Calculated properties

r²SCAN+rVV10 predicts that Li2HgO2 (I4/mmm) has a net magnetic moment per formula unit of 0.00 μB.

r²SCAN+rVV10 gives cesium hydroxide (Cmc2_1, No. 36) a magnetic moment of 0.00 μB/formula unit.

r²SCAN+rVV10 gives LuRbCs2F6 (Fm-3m, No. 225) a total spin moment per formula unit of 0.00 μB.

r2SCAN meta-GGA gives PtBaSi (P2_13, No. 198) a magnetic moment of 0.00 μB per formula unit.

r²SCAN+rVV10 gives TlCa2BiTe4 (Pmmm) a magnetic moment of 0.00 μB per formula unit.

r2SCAN meta-GGA predicts that ReVMnO7 (R3, No. 146) has a net moment of 0.00 μB/formula unit.

r2SCAN meta-GGA gives NiCa2H6 (I4/mmm, No. 139) a magnetic moment of 0.00 μB/formula unit.

HSE06 hybrid DFT predicts that Sn15RhMg7TlO40 (P1, No. 1) has a net moment per formula unit of 0.00 μB.

r²SCAN+U predicts that WHo3O7 (C222_1, No. 20) (remark: 4f moments left out; the magnetic order is undecided) has a total spin moment per formula unit of 1.00 μB.

r2SCAN meta-GGA predicts that Fe6CoGe (C2/m) (remark: another spin order may be lower) has a magnetic moment of 17.73 μB per formula unit.

r2SCAN meta-GGA predicts that Au4Ti4N3 (R-3m, No. 166) has a magnetic moment per formula unit of 0.00 μB.

r2SCAN meta-GGA gives KCa(CO3)F (P-6m2) a total magnetic moment of 0.00 μB/formula unit.

r²SCAN+rVV10 predicts that In2TeS2 (Cmc21) has a total spin moment of 0.00 μB per formula unit.

r2SCAN meta-GGA gives Ni2CoCa4C5 (C2/m, No. 12) a total spin moment per formula unit of 0.00 μB.

r²SCAN+U+rVV10 predicts that ferric oxychloride (Pmmn, No. 59) has a total magnetic moment of 0.00 μB/formula unit.

r²SCAN+rVV10 predicts that TaBa2N3 (C2/c, No. 15) has a magnetic moment of 0.00 μB per formula unit.

HSE06 hybrid DFT gives Al4TiO8 (R-3m) a net moment per formula unit of 0.00 μB.

r2SCAN meta-GGA gives NbTi3Li2N6 (C2/m, No. 12) a total spin moment of 0.00 μB per formula unit.

PW91 gives AgNiMn2 (P4/mmm, No. 123) (remark: another spin order may be lower) a net moment per formula unit of 8.56 μB.

r²SCAN+rVV10 predicts that Be2Ge3As2Te (P-4m2) has a total spin moment per formula unit of 0.00 μB.

r2SCAN meta-GGA predicts that MgV3N4 (R-3m) has a total spin moment per formula unit of 1.07 μB.

DFT (PBEsol) gives chromium niobate (Pmn2_1, No. 31) (remark: another spin order may be lower) a total spin moment per formula unit of 2.99 μB.

mBEEF gives VSnO4 (Cmmm) a net magnetic moment per formula unit of 1.00 μB.

DFT (PBEsol) predicts that Zr7Pd16Ga8Sb (Fm-3m) has a net moment of 0.00 μB/formula unit.

HSE06 hybrid DFT predicts that Pd9Cr2Ti (P4/mmm, No. 123) (remark: another spin order may be lower) has a magnetic moment per formula unit of 6.78 μB.

DFT (PBE) predicts that Fe2AsI (P-6m2, No. 187) (remark: another spin order may be lower) has a total magnetic moment of 4.07 μB per formula unit.

r²SCAN+rVV10 predicts that δ-titanium dihydride has a net moment per formula unit of 0.22 μB.

r²SCAN+rVV10 predicts that LiScCl4 (P2/m) has a total spin moment of 0.00 μB/formula unit.

r2SCAN meta-GGA gives TbNd6Te8 (Fm-3m, No. 225) (remark: 4f moments left out) a net magnetic moment of 0.00 μB/formula unit.

PBE+D3(BJ) gives ReWS3Se (P3m1) a magnetic moment per formula unit of 0.49 μB.

r²SCANh gives CoNiO3 (R3, No. 146) a net magnetic moment per formula unit of 1.0 μB.

r²SCAN+rVV10 predicts that In8As7P (F-43m, No. 216) has a net moment of 0.00 μB/formula unit.